| compound | space group | method | remark | result |
|---|---|---|---|---|
| BaSrMo2O6 | P4/mmm, no. 123 | r2SCAN meta-GGA | - | cell volume V 129.9 Å³; number of atoms in the cell 10; volume per atom 12.99 Å³ |
| Li6Si | R-3m, no. 166 | r²SCAN+rVV10 | - | unit cell volume (hexagonal axes) 347.8 Å³; number of atoms in the cell 21; volume per atom 16.56 Å³ |
| Ag5Cu | P-3m1, no. 164 | r2SCAN meta-GGA | - | unit cell volume 98.36 Å³; number of atoms in the cell 6; volume per atom 16.39 Å³ |
| Ba5Pd4S | P42/mmc | DFT (PBEsol) | - | conventional cell volume (Z = 2) 599.8 Å³ |
| Mg4SSe2Te | I-42m | PET-MAD-S 1.6 (machine-learned potential) | - | unit cell volume 432.5 Å³; number of atoms in the cell 16; volume per atom 27.03 Å³ |
| La2CuGe3 | Pmm2, no. 25 | r2SCAN meta-GGA | - | volume of the unit cell (Z = 1) 136.1 Å³; volume per atom 22.69 Å³ |
| Ca2PdSe | R-3m, no. 166 | DFT (PBEsol) | - | unit cell volume (hexagonal axes, Z = 3) 299.5 Å³; volume per atom 24.96 Å³ |
| Ni4SnAs3 | Imm2, no. 44 | r2SCAN meta-GGA | - | unit cell volume 235.4 Å³; number of atoms in the cell 16; volume per atom 14.71 Å³ |
| GaAl3O6 | R-3, no. 148 | r2SCAN meta-GGA | - | unit-cell volume (hexagonal axes) 526.8 Å³; number of formula units Z 6 |
| Al2B4AsP3Sb2 | Cm, no. 8 | PET-OMAD-S (machine-learned potential) | - | unit-cell volume 405.6 Å³; number of atoms in the cell 24; volume per atom 16.90 Å³ |
| Ca5N2Se2 | C2/m, no. 12 | r²SCAN+D4 | - | cell volume V 389.2 Å³; number of atoms in the cell 18; volume per atom 21.62 Å³ |
| Ta3V2N5 | Amm2, no. 38 | DFT-LDA | - | volume of the unit cell (Z = 2) 191.9 Å³; volume per atom 9.594 Å³ |
| Rb2KIrO6 | I4/m | r2SCAN meta-GGA | - | unit cell volume 345.4 Å³; number of formula units Z 2 |
| CaF2·5H2O | P1, no. 1 | r²SCAN+D3 | - | unit cell volume 159.7 Å³; number of formula units Z 1; volume per atom 8.870 Å³ |
| D019 LaAl3 | - | PBE+D3 | - | volume of the unit cell 171.9 Å³; number of formula units Z 2 |
| Cs2InGaF6 | Fm-3m, no. 225 | r2SCAN meta-GGA | - | unit-cell volume 757.6 Å³; number of formula units Z 4 |
| NbMoAs3 | Cm, no. 8 | PET-OMAD-S (machine-learned potential) | - | unit-cell volume 353.3 Å³; number of formula units Z 4; volume per atom 17.67 Å³ |
| TlNO2 | P3121, no. 152 | SG4 | - | cell volume V 195.4 Å³; number of formula units Z 3 |
| Sr2MnTcO5 | Ima2, no. 46 | r²SCAN+U | - | cell volume V 503.6 Å³; number of formula units Z 4 |
| Ge5Si | I-4m2, no. 119 | r2SCAN meta-GGA | - | cell volume V 267.3 Å³; number of atoms in the cell 12; volume per atom 22.27 Å³ |
| Na3LuBr6 | R3, no. 146 | PBEsol+D3 | - | unit cell volume (hexagonal axes) 861.1 Å³; number of formula units Z 3 |
| NbPd3 | Fmmm, no. 69 | HISS | - | unit cell volume 240.5 Å³; number of formula units Z 4 |
| Cs2Sr2NpS6 | C2/m, no. 12 | r²SCAN+rVV10 | - | cell volume (Z = 2) 729.3 Å³ |
| Ta2V4C3N3 | P3m1, no. 156 | r2SCAN meta-GGA | - | unit cell volume (Z = 1) 113.7 Å³; volume per atom 9.475 Å³ |
| Mn3Ga | Pm-3n, no. 223 | r2SCAN meta-GGA | doubtful | volume of the unit cell 122.9 Å³; number of formula units Z 2 |
| CdZn3Te4 | Cm | WC | - | cell volume V 481.7 Å³; number of formula units Z 2; volume per atom 30.11 Å³ |
| Gd2CoTiO6 | Fm-3m, no. 225 | PET-OMat-S (machine-learned potential) | - | unit cell volume 459.0 Å³; number of atoms in the cell 40 |
| Hf2ON2 | Immm, no. 71 | r2SCAN meta-GGA | - | volume of the conventional unit cell (Z = 2) 135.6 Å³ |
| Fe8Co16Sn7P | Fm-3m, no. 225 | r2SCAN meta-GGA | - | cell volume V (128 atoms) 1661 Å³; volume per atom 12.98 Å³ |
| Ca3Zn3BiP2H3 | R3 | r²SCAN+SOC | - | volume of the conventional unit cell (hexagonal axes, Z = 3) 630.2 Å³ |
| HfNbCN | P-6m2, no. 187 | DFT (PBEsol) | - | conventional cell volume (4 atoms) 52.87 Å³ |
| CsRb2K2P4 | C2/m, no. 12 | r²SCAN+rVV10 | - | unit-cell volume (Z = 2) 553.3 Å³ |